crystal	space group	experiment	method	result
8H-BaMnO$_3$	-	-	r2SCAN with spin–orbit coupling	magnetocrystalline anisotropy constant -0.23 MJ/m³; MCA energy -0.094 meV per magnetic atom
Fe2Pd8Si	C2/m	-	r2SCAN with spin–orbit coupling	magnetocrystalline anisotropy constant 0.41 MJ/m³; MCA energy 0.20 meV per magnetic atom; anisotropy field 1.7 T; magnetic hardness parameter 1.20; theoretical maximum energy product 71 kJ/m³; magnetization due to electron spin 0.60 T
NbV2As3	Pmc21	-	r2SCAN with spin–orbit coupling	magnetocrystalline anisotropy constant 0.26 MJ/m³; MCA energy 0.079 meV per magnetic atom
MnAl2	Pnma	-	r2SCAN with spin–orbit coupling	magnetocrystalline anisotropy constant 0.10 MJ/m³
Ba4HfRu3O12	R-3m	-	r2SCAN with spin–orbit coupling	magnetocrystalline anisotropy constant -6.26 MJ/m³; MCA energy -5.5 meV per magnetic atom
Sr4F9	I4/mmm	-	r2SCAN with spin–orbit coupling	magnetocrystalline anisotropy constant 0.047 MJ/m³; MCA energy 0.058 meV per magnetic atom; magnetization due to electron spin 0.06 T
BiHfTi$_4$	C2/m, #12	-	r2SCAN with spin–orbit coupling	magnetocrystalline anisotropy constant 0.38 MJ/m³; MCA energy 0.069 meV per magnetic atom
Co$_2$NiO$_6$	C2/m, #12	-	r2SCAN with spin–orbit coupling	magnetocrystalline anisotropy constant 0.47 MJ/m³; MCA energy 0.13 meV per magnetic atom
TlAgMnI4	I-4	-	r2SCAN with spin–orbit coupling	magnetocrystalline anisotropy constant 0.45 MJ/m³; MCA energy 0.76 meV per magnetic atom
CCrGaMn	P$\bar{6}$m2, #187	-	r2SCAN with spin–orbit coupling	magnetocrystalline anisotropy constant 0.17 MJ/m³; MCA energy 0.025 meV per magnetic atom
MnPt$_3$Sc$_2$Si$_4$	P$\bar{4}$m2, #115	-	r2SCAN with spin–orbit coupling	magnetocrystalline anisotropy constant 1.72 MJ/m³; MCA energy 1.7 meV per magnetic atom
FeIr$_5$	Cmmm, #65	-	r2SCAN with spin–orbit coupling	magnetocrystalline anisotropy constant 5.56 MJ/m³; MCA energy 2.9 meV per magnetic atom
Fe$_7$Ga	I4/mmm, #139	Fe0.875Ga0.125 (alloy, Im-3m): magnetic anisotropy constant 0.055 MJ/m³ (single crystal)	r2SCAN with spin–orbit coupling	magnetocrystalline anisotropy constant 0.37 MJ/m³; MCA energy 0.031 meV per magnetic atom; anisotropy field 0.42 T; magnetic hardness parameter 0.31; theoretical maximum energy product 600 kJ/m³; magnetization due to electron spin 2.20 T
Ba2ScRuO6	Fm-3m	-	r2SCAN with spin–orbit coupling	magnetocrystalline anisotropy constant 0.15 MJ/m³; MCA energy 0.13 meV per magnetic atom
LaFeB	P4/nmm	-	r2SCAN with spin–orbit coupling	magnetocrystalline anisotropy constant 0.91 MJ/m³; MCA energy 0.31 meV per magnetic atom
InCr5Se8	C2/m	-	r2SCAN with spin–orbit coupling	magnetocrystalline anisotropy constant 0.055 MJ/m³; MCA energy 0.021 meV per magnetic atom; magnetization due to electron spin 0.58 T